Calculated properties

compound & space group & functional & superconducting critical temperature Tc at μ* = 0.10 without 4f magnetic moments [K] & superconducting critical temperature Tc at μ* = 0.16 without 4f magnetic moments [K] \\
\hline
TmPt₂Sn & #194 & DFT-r2SCAN & 0.00 & 0.00 \\